Computed values

| compound | space group | theory | avg. spin mag. moment per Mn (share of total spin) [μ_B] |
|---|---|---|---|
| MnV4S8 | P63/mmc | r²SCAN | 4.54 |